Calculated properties

According to PBEsol, Ge5S4Se [R-3m] has a unit-cell volume (hexagonal axes) of 584.8 Å³ and a number of formula units Z of 3.
At the r2SCAN level, NbMoS3 [P2_1/m] shows a cell volume (Z = 2) of 173.7 Å³.
According to PBE, BaSrF4 [P4/mmm] has a unit-cell volume of 111.7 Å³, a number of formula units Z of 1 and a volume per atom of 18.62 Å³.
At the r2SCAN level, ErHP4O12 [P2_1/c] shows a unit cell volume of 909.4 Å³ and a number of formula units Z of 4.
At the PBEsol level, NbTi2VSi4 [Pmm2] shows a conventional cell volume (8 atoms) of 113.7 Å³.
At the PET-OMAD-S (machine-learned potential) level, MgWPd6 [P4/mmm] shows a unit-cell volume (8 atoms) of 117.9 Å³.
According to PBE+D3(BJ), HfZrV2S8 [C2/m] has a volume of the unit cell of 451.1 Å³ and a number of atoms in the cell of 24.
At the r2SCAN level, RuBC [Amm2] shows a volume of the conventional unit cell of 54.20 Å³ and a number of atoms in the cell of 6.
At the r2SCAN level, Nb2AuSn [P4/mmm] shows a unit cell volume of 73.48 Å³ and a number of formula units Z of 1.
At the PBE level, CaNiF5 [C2/c] shows a unit cell volume of 397.3 Å³ and a number of formula units Z of 4.
According to r2SCAN, Mg2Hf5Zr3Zn2 [Imm2] has a volume of the unit cell of 511.6 Å³ and a number of formula units Z of 2.
According to r²SCAN+U, chromium(II,III) fluoride (Cr2F5) [C2/c] has a unit cell volume (Z = 4) of 357.6 Å³.
According to r²SCAN+rVV10, MnC4N4H20Te2 [C2/c] has a unit-cell volume of 1216 Å³, a number of atoms in the cell of 124 and a volume per atom of 9.810 Å³.
At the r2SCAN level, NaVTcS3 [P-1] shows a conventional cell volume (12 atoms) of 220.8 Å³.
According to PET-OMat-S (machine-learned potential), TiNbRh4Al2 [Pmm2] has a unit cell volume of 119.6 Å³, a number of formula units Z of 1 and a volume per atom of 14.95 Å³.
According to PET-MAD-S 1.6 (machine-learned potential), Ba2Zn2SiGa [P-6m2] has a unit-cell volume (6 atoms) of 165.6 Å³.
At the PBE+D3 level, NaCl-type silver(I) iodide shows a unit cell volume (Z = 4) of 223.1 Å³.
At the r2SCAN level, Y2Pd3GaAl4 [P-4m2] shows a cell volume (10 atoms) of 185.0 Å³.
According to r2SCAN, ZnCrF6 [R-3] has a unit-cell volume (hexagonal axes, 24 atoms) of 286.5 Å³.
At the PET-OMAD-S (machine-learned potential) level, Ta2N2PI [Pc] shows a unit-cell volume (12 atoms) of 229.9 Å³ and a volume per atom of 19.16 Å³.
According to PBE, bcc molybdenum has a unit cell volume (2 atoms) of 31.53 Å³.
At the HSE06 level, Mg2HfPb [P4/mmm] shows a unit cell volume of 86.95 Å³ and a number of formula units Z of 1.
According to HSE12s, ScPd2Ga4 [R-3m] has a volume of the unit cell (hexagonal axes) of 352.0 Å³ and a number of formula units Z of 3.
At the MACE-MPA-0 (machine-learned potential) level, Mn3CoSe4 [P-43m] (remark: not the ground state) shows a volume of the unit cell (Z = 1) of 197.3 Å³ and a volume per atom of 24.66 Å³.